Calculated properties

## zircon-type lutetium(III) phosphate (No. 141)
r2SCAN+D4 results
cell volume: 273.0 Å³
number of atoms in the cell: 24